DFT results

Task: estimate the r2SCAN+U+rVV10 result for orthorhombic Tl2MnI4 [#65].
Answer: unit cell volume (14 atoms) 620.3 Å³

Q: What does HSE06 give for orthorhombic Al4GeHfO10 [#38]?
A: The unit cell volume (Z = 2) is 333.7 Å³.

Task: estimate the r2SCAN+D3(BJ) result for monoclinic TaSn2S3TeSe2 [#8].
Answer: unit cell volume 455.1 Å³ and number of formula units Z 2

Task: estimate the PET-OMat-S (machine-learned potential) result for tetragonal SrPdAl3 [#107].
Answer: unit cell volume (Z = 2) 211.9 Å³

Q: What does PET-MAD-S 1.6+D3(BJ) (machine-learned potential) give for AlTe [C2/m]?
A: The unit cell volume (24 atoms) is 758.1 Å³.

Q: What does LDA give for rhombohedral In2ScGaN4 [#160]?
A: The unit cell volume (hexagonal axes) is 270.1 Å³ and the number of formula units Z is 3.

Q: What does MACE-MPA-0 (machine-learned potential) give for trigonal ordered In0.5Ga0.5P [#156]?
A: The unit cell volume is 190.9 Å³ and the number of atoms in the cell is 8.

Q: What does SevenNet-0 (machine-learned potential) give for cubic VNiSi [#216]?
A: The unit cell volume (12 atoms) is 163.0 Å³.